At the DFT-HSE06 level, C3H9Cl2N5 [P-1] shows a calculated lowest direct bandgap of 5.04 eV and a calculated band gap in the presence of spin-orbit coupling of 5.00 eV.

According to r2SCAN+rVV10, amorphous SiTiAlOx (Si:Ti:Al = 72:16:12) (remark: a learned potential made the glass) has a constant-volume specific heat (harmonic approximation, 500 K) of 0.942 kJ/(kg K) and a constant-volume specific heat (harmonic approximation, 600 K) of 1.00 kJ/(kg K).

According to DFT-r2SCAN, Pd₃Sc₂Si [P6₃/mmc] has a width of the hyperbolic frequency range of 0.00 eV and an interband ε_2 averaged over 800–2500 nm of 42.

At the r2SCAN+rVV10 level, Pm-3m LaSn3(110) on P21/c As2Se3(010) shows a minimum distance across the interface d_min of 2.81 Å and an interface dipole of -1.35 eV.